Simulation summary

Crystal	Space group	System	Functional	Remark	Result
tetragonal strontium iridium oxide SrIr2O5	P42/mnm, No. 136	-	DFT-r2SCAN	-	E_form -1.42 eV per atom
tetragonal intermetallic Sm2Pd2Cd	P4/mbm, No. 127	-	DFT-r2SCAN	-	interband ε_2 at 0.5 eV 70; interband ε_2 at 0.75 eV 63; interband ε_2 at 1 eV 41; interband ε_2 at 1.25 eV 24; interband ε_2 at 1.5 eV 18; interband ε_2 at 2 eV 12
Zr4GaSb	P4/mcc	-	DFT-r2SCAN	-	PDOS(E_F) of zirconium 4d orbitals per eV per atom of Zr 0.61; PDOS(E_F) of gallium 4s orbitals per eV per atom of Ga 0.008; PDOS(E_F) of gallium 4p orbitals per eV per atom of Ga 0.21; PDOS(E_F) of antimony 5s orbitals per eV per atom of Sb 0.016; PDOS(E_F) of antimony 5p orbitals per eV per atom of Sb 0.079
trigonal CsRb2Sb2Br9	P-3m1, No. 164	-	r2SCAN+rVV10	-	Bader partial charge averaged over Cs sites 0.87 e; Bader partial charge averaged over Rb sites 0.89 e; Bader partial charge averaged over Sb sites 1.40 e; Bader partial charge averaged over Br sites -0.61 e
monoclinic calcium neptunate	C2/m, No. 12	-	DFT-HSE06	-	theoretical bandgap energy 2.39 eV
tetragonal intermetallic SrCa2Y	P4/mmm, No. 123	-	DFT-r2SCAN	-	ρ 2.47 g cm⁻³
interface of In0.125Al0.0625Ga0.8125As with Al0.75Ga0.25As0.75Sb0.25 (substrate: GaAs(001))	-	-	HSE06 + spin-orbit coupling	-	conduction-band offset (Al0.75Ga0.25As0.75Sb0.25 minus In0.125Al0.0625Ga0.8125As) 0.260 eV; valence-band offset (In0.125Al0.0625Ga0.8125As minus Al0.75Ga0.25As0.75Sb0.25) -0.0127 eV; theoretical band gap of In0.125Al0.0625Ga0.8125As 1.19 eV; theoretical band gap of Al0.75Ga0.25As0.75Sb0.25 1.44 eV
orthorhombic lithium bismuth oxide Li3BiO4	Pnma, No. 62	-	DFT-r2SCAN	-	magnetic moment 0.00 μB/atom
hexagonal titanium cobalt germanide Ti6CoGe2	P-62m, No. 189	-	DFT-r2SCAN	-	PDOS(E_F) of titanium 3d orbitals per eV per atom of Ti 0.82; PDOS(E_F) of cobalt 3d orbitals per eV per atom of Co 0.52; PDOS(E_F) of germanium 4s orbitals per eV per atom of Ge 0.008; PDOS(E_F) of germanium 4p orbitals per eV per atom of Ge 0.16
Y2ScMg8	C2/m	-	DFT-r2SCAN	-	interband ε_2 at 0.5 eV 86; interband ε_2 at 0.75 eV 67; interband ε_2 at 1 eV 49; interband ε_2 at 1.25 eV 34; interband ε_2 at 1.5 eV 27; interband ε_2 at 2 eV 17
orthorhombic intermetallic SrAuZn	Pnma, No. 62	-	DFT-r2SCAN	-	bulk modulus B 45 GPa
AcCuSO6	P312	-	DFT-PBEsol	-	elastic constant C44 61.46 GPa; maximum spin magnetic moment on a single atom 0.866 μ_B; Voigt-Reuss-Hill Poisson ratio ν_VRH 0.334; longitudinal acoustic velocity (polycrystalline average) 5.899 km s⁻¹; polycrystalline transverse sound velocity 2.942 km s⁻¹; elastic Debye temperature θ_D 428.1 K
MAX-phase Hf2AlC	-	-	DFT-r2SCAN	-	single-crystal elastic constant C11 308 GPa; single-crystal elastic constant C12 66.3 GPa; single-crystal elastic constant C13 69.7 GPa; single-crystal elastic constant C33 275 GPa; single-crystal elastic constant C44 111 GPa
orthorhombic intermetallic TiV3Mn4	Fmmm, No. 69	-	DFT-r2SCAN	doubtful: it includes the strain energy of another functional's geometry	E_form -0.15 eV per atom
(01-12)-oriented rhombohedral strontium calcium fluoride SrCaF4 surface	R-3m, No. 166	top layer 2 F, then SrCa, from the bulk band edges	DFT-HSE06	-	surface electron affinity (EA) 0.26 eV
tetragonal barium platinum gold nitride Ba2PtAuN	P4/mmm, No. 123	-	r2SCAN+rVV10	-	maximum ρλ over the transport axes 25.9 ×10⁻¹⁶ Ω m²
orthorhombic RbOH·H2O	Cmc21, No. 36	V_O, site 4a at 0 0.47 0.1, in the growth that favours it most	r2SCAN with HSE06 band edges	further charges may be stable	formation energy for E_F in the middle of the band gap 1.73 eV
tetragonal yttrium molybdenum nitride Y3Mo2N6	I4/mmm, No. 139	-	DFT-r2SCAN	-	electronic density of states at the Fermi level N(E_F) 0.33 per eV per atom
Fr6Te2SeS	P3	-	DFT-PBEsol	-	theoretical bandgap energy 1.34 eV
rhombohedral Zn7S5SeTe	R3m, No. 160	-	MACE-MPA-0 (machine-learned potential)	-	E_form -0.43 eV per atom
monoclinic Ge2S3Se	Pm, No. 6	on the lattice of Hf2S3Se	r2SCAN+rVV10	-	min. optical phonon freq. at Γ (imag. as negative) 86.51 1/cm
Pt3Cd	Pm-3m	+0.8% biaxial strain in the (001) plane	DFT-r2SCAN	-	min. optical phonon freq. at Γ (imag. as negative) 106.0 1/cm
amorphous As6Se94	-	-	r2SCAN+rVV10	a learned potential made the glass	phonon heat capacity C_v(100 K) in the harmonic approximation 0.231 J/(g K); phonon heat capacity C_v(150 K) in the harmonic approximation 0.269 J/(g K); phonon heat capacity C_v(200 K) in the harmonic approximation 0.287 J/(g K); phonon heat capacity C_v(250 K) in the harmonic approximation 0.297 J/(g K); phonon heat capacity C_v(300 K) in the harmonic approximation 0.303 J/(g K); phonon heat capacity C_v(400 K) in the harmonic approximation 0.309 J/(g K)
trigonal cadmium metaarsenate	P-31m, No. 162	-	DFT-HSE06	-	theoretical E_g (direct) 4.64 eV; theoretical band gap in the presence of spin-orbit coupling 4.19 eV